At the PET-MAD-S 1.6+D3(BJ) (machine-learned potential) level, sulfur (No. 152) shows a unit cell volume of 74.74 Å³ and a number of atoms in the cell of 3.
At the PET-MAD-S 1.6 (machine-learned potential) level, HfMoCu (No. 129) shows a volume of the unit cell (6 atoms) of 96.82 Å³.
According to r2SCAN meta-GGA, RaLaZnRuO6 (No. 8) has a conventional cell volume of 262.2 Å³ and a number of formula units Z of 2.
According to SevenNet-0 (machine-learned potential), CaCu5-type LaCo5 has a volume of the conventional unit cell (6 atoms) of 87.18 Å³.
According to PET-OMat-S (machine-learned potential), MgZn3S4 (No. 6) has a unit cell volume (8 atoms) of 167.5 Å³ and a volume per atom of 20.93 Å³.
According to PBE0, Cr3Si (Pm-3n) has a unit cell volume of 116.2 Å³ and a number of formula units Z of 2.
According to r2SCAN meta-GGA, diamond (carbon) has a volume of the conventional unit cell of 45.12 Å³ and a number of atoms in the cell of 8.
According to HSE06 hybrid DFT, LiLu2AuO4 (No. 160) has a volume of the unit cell (hexagonal axes, Z = 3) of 339.8 Å³.